Simulation summary

- Ta5Se4 (I4/m, tetragonal): CHGNet 0.3.0 (machine-learned potential) unit cell volume 353.2 Å³, number of atoms in the cell 18
- GeMo2N4 (Pnma, orthorhombic): r2SCAN unit cell volume 604.8 Å³, number of formula units Z 8
- Sr3NaSbO6 (R-3c, rhombohedral): PBE+D4 unit cell volume (hexagonal axes) 972.0 Å³, number of atoms in the cell 66, volume per atom 14.73 Å³
- murdochite-type MnMg6O8: r2SCAN unit cell volume 585.0 Å³, number of formula units Z 4, volume per atom 9.750 Å³
- In4AgAu (P4/mmm, tetragonal): WC conventional cell volume 143.3 Å³, number of atoms in the cell 6
- TaBiBa2O6 (Pmm2, orthorhombic): PBEsol conventional cell volume 173.6 Å³, number of atoms in the cell 10, volume per atom 17.36 Å³
- HfNb2CN2 (P-3m1): PBEsol cell volume V (6 atoms) 65.87 Å³
- SnGa4Se7 (Pc, monoclinic): HSE06+D3 (remark: D3 may have made this false) unit-cell volume 614.4 Å³, number of formula units Z 2, volume per atom 25.60 Å³